First-principles data

We ran PBEsol on Fe4AlGaO8 (F-43m, no. 216) (remark: another spin order may be lower) and found that its total spin moment is 18.00 μB/formula unit. We ran r2SCAN-L on SrCoInO6 (P-31c, no. 163) (remark: another spin order may be lower) and found that its net moment per formula unit is 4.00 μB. When K3TlTi2Nb2Te8 (P-3m1, no. 164) is calculated with r2SCAN (remark: the magnetic order is undecided), the net moment is 2.02 μB/formula unit. When Ca2HfGeO6 (P2_1/c, no. 14) is calculated with r2SCAN, the total spin moment is 0.00 μB per formula unit. We ran rMS-RPBEl on CoTaMo4 (Cmmm, no. 65) (remark: another spin order may be lower) and found that its magnetic moment is 2.12 μB per formula unit. When Be2PtSe3 (P4_2/mmc, no. 131) is calculated with r2SCAN, the net magnetic moment is 0.00 μB per formula unit. We ran r2SCAN on Ca3NiC6 (P6_3/m, no. 176) and found that its total spin moment is 0.00 μB per formula unit. We ran r2SCAN on BaY2Mg2C3 (Pm) (remark: the magnetic order is undecided) and found that its total magnetic moment is 0.12 μB/formula unit.